DFT-r2SCAN predicts that hexagonal Lu₅Sb₃S in P6₃/mcm, no. 193 has a volume of the unit cell of 424.2 Å³ and a number of formula units Z of 2.
DFT-r2SCAN predicts that monoclinic V₂NiGe₂ in C2/m, no. 12 has a volume of the unit cell (Z = 4) of 271.8 Å³ and a volume per atom of 13.59 Å³.
DFT-r2SCAN predicts that BaZnPtTe3 in Pnma has a volume of the unit cell of 738.5 Å³ and a number of atoms in the cell of 24.
PET-MAD-S 1.6 (machine-learned potential) gives rhombohedral AlGa₂InAs₄ in R3m, no. 160 a volume of the unit cell (hexagonal axes, 24 atoms) of 581.4 Å³.